Calculated properties

monoclinic Ga2SrO4 in P2_1/c
functional: DFT-r2SCAN
second-order elastic constant C44: 33.8 GPa
second-order elastic constant C55: 39.5 GPa
second-order elastic constant C66: 37.2 GPa
second-order elastic constant C15: 0.1 GPa
second-order elastic constant C25: -5.7 GPa
second-order elastic constant C35: 8.5 GPa

hexagonal Sm3NaSiS7 in P6_3
functional: DFT-r2SCAN
second-order elastic constant C11: 119 GPa
second-order elastic constant C12: 38.5 GPa
second-order elastic constant C13: 54.7 GPa
second-order elastic constant C33: 108 GPa
second-order elastic constant C44: 43.8 GPa

rhombohedral MoLi2O4 in R-3
functional: DFT-r2SCAN
second-order elastic constant C15: -0.2 GPa

orthorhombic Ge2AsTe3 in Immm
functional: r²SCAN+rVV10
second-order elastic constant C11: 91.8 GPa
second-order elastic constant C12: 16.2 GPa
second-order elastic constant C13: 72.7 GPa
second-order elastic constant C22: 146 GPa
second-order elastic constant C23: 11.8 GPa
second-order elastic constant C33: 98.4 GPa

tetragonal In5AgS8 in P-42m
functional: r²SCAN+rVV10 and r²SCAN
second-order elastic constant C11: 51.3 GPa
second-order elastic constant C12: 38.0 GPa
second-order elastic constant C13: 25.3 GPa
second-order elastic constant C33: 39.8 GPa
second-order elastic constant C44: 18.8 GPa
second-order elastic constant C66: 32.8 GPa

tetragonal Pt2Rh9Cr in P4/mmm
functional: DFT-r2SCAN
second-order elastic constant C11: 404 GPa
second-order elastic constant C12: 196 GPa
second-order elastic constant C13: 188 GPa
second-order elastic constant C33: 402 GPa
second-order elastic constant C44: 172 GPa
second-order elastic constant C66: 183 GPa

orthorhombic Sn6Zr5Hf5 in Amm2
functional: DFT-r2SCAN
second-order elastic constant C11: 233 GPa
second-order elastic constant C12: 45.9 GPa
second-order elastic constant C13: 46.3 GPa
second-order elastic constant C22: 207 GPa
second-order elastic constant C23: 108 GPa
second-order elastic constant C33: 207 GPa

monoclinic Ga4Y3Ge2 in C2/m
functional: DFT-r2SCAN
second-order elastic constant C11: 132 GPa
second-order elastic constant C12: 65.5 GPa
second-order elastic constant C13: 26.7 GPa
second-order elastic constant C22: 183 GPa
second-order elastic constant C23: 33.8 GPa
second-order elastic constant C33: 181 GPa

orthorhombic In4RuCa in Pmma
functional: DFT-r2SCAN
second-order elastic constant C44: 44.1 GPa
second-order elastic constant C55: 28.0 GPa
second-order elastic constant C66: 45.2 GPa

LaZnGa in P63mc
functional: DFT-r2SCAN
second-order elastic constant C11: 131 GPa
second-order elastic constant C12: 44.5 GPa
second-order elastic constant C13: 43.9 GPa
second-order elastic constant C33: 80.6 GPa
second-order elastic constant C44: 57.2 GPa

orthorhombic Pt6Pd5Ta in Immm
functional: DFT-r2SCAN
second-order elastic constant C11: 298 GPa
second-order elastic constant C12: 193 GPa
second-order elastic constant C13: 216 GPa
second-order elastic constant C22: 302 GPa
second-order elastic constant C23: 197 GPa
second-order elastic constant C33: 295 GPa

orthorhombic Ru2CoCaB2 in Cmmm
functional: DFT-r2SCAN
second-order elastic constant C11: 323 GPa
second-order elastic constant C12: 115 GPa
second-order elastic constant C13: 83.9 GPa
second-order elastic constant C22: 314 GPa
second-order elastic constant C23: 113 GPa
second-order elastic constant C33: 332 GPa

Y3InO in P1
functional: r²SCAN+rVV10
second-order elastic constant C45: 7.4 GPa
second-order elastic constant C46: -4.7 GPa
second-order elastic constant C56: 5.0 GPa

tetragonal Sc5Sb4S in I4/mmm
functional: DFT-r2SCAN
second-order elastic constant C11: 125 GPa
second-order elastic constant C12: 64.9 GPa
second-order elastic constant C13: 27.2 GPa
second-order elastic constant C33: 170 GPa
second-order elastic constant C44: 32.6 GPa
second-order elastic constant C66: 71.2 GPa

tetragonal Ga5IrSc in P4/mmm
functional: DFT-r2SCAN
second-order elastic constant C11: 194 GPa
second-order elastic constant C12: 38.7 GPa
second-order elastic constant C13: 82.2 GPa
second-order elastic constant C33: 176 GPa
second-order elastic constant C44: 47.1 GPa
second-order elastic constant C66: 26.0 GPa

SrZn2InGa in Imm2
functional: DFT-r2SCAN
second-order elastic constant C44: 39.4 GPa
second-order elastic constant C55: 40.6 GPa
second-order elastic constant C66: 29.6 GPa

brownmillerite FeMnCa2O5
functional: r²SCAN+U
second-order elastic constant C11: 208 GPa
second-order elastic constant C12: 98.9 GPa
second-order elastic constant C13: 85.9 GPa
second-order elastic constant C22: 192 GPa
second-order elastic constant C23: 115 GPa
second-order elastic constant C33: 207 GPa

Ca6N3H2Br in P-3m1
functional: DFT-r2SCAN
second-order elastic constant C11: 139 GPa
second-order elastic constant C12: 36.0 GPa
second-order elastic constant C13: 22.6 GPa
second-order elastic constant C33: 86.1 GPa
second-order elastic constant C44: 31.6 GPa
second-order elastic constant C14: 3.2 GPa

triclinic Ag2SbTe5 in P-1
functional: r²SCAN+rVV10
second-order elastic constant C45: -0.2 GPa
second-order elastic constant C46: 0.0 GPa
second-order elastic constant C56: 0.0 GPa

cubic AlCuPdZr in F-43m
functional: DFT-r2SCAN
second-order elastic constant C11: 184 GPa
second-order elastic constant C12: 135 GPa
second-order elastic constant C44: 54.6 GPa

monoclinic SnTiSe4 in C2/m
functional: r²SCAN+rVV10
second-order elastic constant C44: 27.3 GPa
second-order elastic constant C55: 17.6 GPa
second-order elastic constant C66: 17.0 GPa
second-order elastic constant C15: -7.2 GPa
second-order elastic constant C25: -6.5 GPa
second-order elastic constant C35: -22.4 GPa

tetragonal Mn2ScGe2 in I4/mmm
functional: DFT-r2SCAN
second-order elastic constant C11: 114 GPa
second-order elastic constant C12: 56.2 GPa
second-order elastic constant C13: 51.7 GPa
second-order elastic constant C33: 190 GPa
second-order elastic constant C44: 49.5 GPa
second-order elastic constant C66: 54.8 GPa

monoclinic MoW in P2_1/m
functional: DFT-r2SCAN
second-order elastic constant C11: 471 GPa
second-order elastic constant C12: 212 GPa
second-order elastic constant C13: 210 GPa
second-order elastic constant C22: 482 GPa
second-order elastic constant C23: 199 GPa
second-order elastic constant C33: 480 GPa

monoclinic NaAs in P2_1/c
functional: DFT-r2SCAN
second-order elastic constant C46: -2.4 GPa